First-principles data

Task: estimate the PET-MAD-S 1.6 (machine-learned potential) result for Pt2Ag5Au5 (Pmmm) (1 + 1 superlattice).
Answer: formation energy -0.03 eV per atom

Q: What does r2SCAN+rVV10 give for C15H22AlNO (P-1)?
A: The elastic constant (C24) is 0.1 GPa, the elastic constant (C25) is 0.0 GPa, the elastic constant (C26) is 1.2 GPa, the elastic constant (C34) is -2.4 GPa, the elastic constant (C35) is -0.1 GPa and the elastic constant (C36) is 1.5 GPa.

Task: estimate the HSE06+D3(BJ) result for Ga3S3SeTe2Tl3 (P31m).
Answer: theoretical smallest direct gap 0.156 eV

Q: What does r2SCAN+rVV10 give for AlCu5O3S (Pca21)?
A: The density is 6.06 g/cm³, the energy above competing phases is 98 meV/atom, the cohesive energy is 4.68 eV/atom and the states at Fermi level is 0.08 per eV per atom.

Task: estimate the HSE result for holes trapped by the film itself in amorphous Al25Si12.5O62.5 (mean over sites) (remark: this method missed its lab check; a learned potential made the glass; HSE06 spreads holes too much in silica; only 3 of 6 sites gave a value).
Answer: vertical level above valence band (charge +2 to +1) 5.04 eV and vertical level below conduction band (charge +2 to +1) 0.75 eV

Q: What does HSE give for N on O's site next to N on O's site in ZrSiO4 (I41/amd)?
A: The transition level above valence band (+1/0) is 2.54 eV, the transition level below conduction band (+1/0) is 3.92 eV, the transition level above valence band (0/-2) is 3.36 eV and the transition level below conduction band (0/-2) is 3.10 eV.

Q: What does r²SCAN give for KSr(BH4)3 (Pna21)?
A: The mean on site force constant (K) is 22 N/m, the mean on site force constant (Sr) is 82 N/m, the mean on site force constant (B) is 502 N/m and the mean on site force constant (H) is 141 N/m.

Q: What does r2SCAN+rVV10 shifted to the HSE06 gap give for C13H20O2 (Cc)?
A: The refractive index at 589 nm (at 37° from a) is 1.59, the refractive index at 589 nm (along b) is 1.61 and the refractive index at 589 nm (at 43° from c) is 1.67.

Task: estimate the HSE result for the titanium nickel silicide TiNiSi4 (F222) (on the lattice of TiNiGe4).
Answer: theoretical band gap 0.00 eV

Task: estimate the r2SCAN+rVV10 result for C9H20O4S2 (P-1).
Answer: mean Bader charge (C) -0.07 e, mean Bader charge (H) 0.06 e, mean Bader charge (O) -1.39 e and mean Bader charge (S) 2.54 e

Task: estimate the r²SCAN result for Fe2Se3 (C2/m) (at 300 K).
Answer: cubic forces at classical thermal displacements percent of harmonic 22, four phonon percent of heat carrying phonons scattering 10 and tunnelling percent of conductivity 27

Q: What does r2SCANh give for Pb5Zr3Ti2O15 (Cm)?
A: The electronic permittivity is 5.55.

Task: estimate the r²SCAN result for the rubidium lithium cadmium fluoride Rb4LiCd3F12 (Im-3m).
Answer: site moments (Cd) 0.08 μB

Q: What does GGA-PBEsol give for intermetallic TaAuZn4 (P6/mmm)?
A: The resistivity at 300 K is 24.5 μΩ cm.

Task: estimate the HSE06+BSE result for wulfenite (PbMoO4) (I41/a).
Answer: binding energy of the lowest direct exciton 0.431 eV, energy of the lowest bright exciton 3.453 eV and refractive index at 589 nm with excitons 2.515
In experiments on it, the refractive index is 2.4 (wulfenite, at 589 nm, single value).

Task: estimate the HSE result for Zr substituting for Ti in amorphous Ti33.33O66.67 (mean over sites) (remark: this method failed its lab check; a learned potential made the glass).
Answer: transition level above valence band (+1/0) 0.85 eV and transition level below conduction band (+1/0) 3.39 eV

Task: estimate the HSE12s result for a (101) slab of intermetallic Sc2HfIn3 (P4/mmm) (9.2 Å film) (remark: doubtful: it includes the strain energy of another functional's geometry).
Answer: surface energy 1.34 J/m²

Q: What does r²SCAN give for the silver tantalum sulfide Ag7TaS6 (Cm)?
A: The theoretical least direct gap is 1.48 eV and the theoretical band gap with spin-orbit coupling is 1.04 eV.

Q: What does r2SCAN+DMFT at 600 K with a fixed double counting give for CuMn3Po4 (P4/nmm) (double counting: fixed, kelvin: 600)?
A: The magnetic ions' share of the states at the poorer edge of the gap by DMFT, taken as 0 if there is no gap or a wide band sets it is 0.00 %.

Task: estimate the r²SCAN result for intermetallic AuGaSn (F-43m).
Answer: permittivity at 633 nm (ε1) -21 and permittivity at 633 nm (ε2) 39

Q: What does r²SCAN give for AsLiOPa (P4/nmm)?
A: The formation energy is -2.08 eV per atom.

Q: What does r2SCAN+rVV10 give for the rhodium bismuth telluride RhBi3Te (P21/m)?
A: The interband ε2 (3 eV) is 19 and the interband ε2 (5 eV) is 7.7.

Task: estimate the r2SCAN shifted to the HSE06 gap result for SrTcO3 (Pnma).
Answer: refractive index at long wavelengths 2.50, electronic permittivity 6.27, refractive index at 589 nm 2.73, birefringence at long wavelengths 0.010, birefringence at 589 nm 0.010 and onset of direct absorption at 1 per μm 2.89 eV

Task: estimate the r2SCAN with HSE06 band edges result for a Nb3Pt contact to H-terminated diamond(110) (remark: this method failed its lab check).
Answer: electron barrier 4.82 eV and hole barrier 0.48 eV

Task: estimate the HSE result for MgPbP2 (I-42d) (+2.4% uniaxial strain along [001]).
Answer: mean transverse strain -0.867 %

Q: What does GGA-PBEsol give for the barium scandium nitride BaScN3 (Pm-3m)?
A: The bulk modulus is 107 GPa.

Q: What does r2SCAN with HSE06 band edges give for a Ga-on-vanadium antisite in gallium vanadium oxide GaVO4 (Cmcm) (in the growth that favours it most)?
A: The formation energy with Fermi level at valence band top (charge +1) is 1.27 eV, the formation energy with Fermi level at valence band top (charge -1) is 5.79 eV and the formation energy with Fermi level at valence band top (charge -2) is 8.25 eV.

Q: What does GGA-PBEsol give for HfAuCu4 (F-43m) (at 8 GPa)?
A: The volume is 12.9 Å³ per atom.

Q: What does r²SCAN give for the lanthanum scandium nickel phosphide LaScNiP2 (P63mc)?
A: The mean Bader charge (La) is 1.60 e, the mean Bader charge (Sc) is 1.65 e, the mean Bader charge (Ni) is -0.31 e and the mean Bader charge (P) is -1.47 e.

Q: What does r²SCAN give for the nickel zinc silicide Ni4Zn3Si (P4/mmm)?
A: The mean Bader basin volume (Ni) is 11.8 Å³, the mean Bader basin volume (Zn) is 11.4 Å³ and the mean Bader basin volume (Si) is 9.8 Å³.

Q: What does r²SCAN give for ordered Ge0.5Si0.5S2 (I-4)?
A: The bulk over shear modulus is 1.43, the longitudinal sound speed is 4.37 km/s, the transverse sound speed is 2.63 km/s, the mean sound speed is 2.91 km/s, the Debye temperature is 303 K and the minimum lattice thermal conductivity is 0.66 W/(m K).

Q: What does r²SCAN give for intermetallic AgAuSn8 (C222) (-2% biaxial strain in the (100) plane)?
A: The lowest optical phonon at the zone centre (negative if imaginary) is 22.20 cm⁻¹.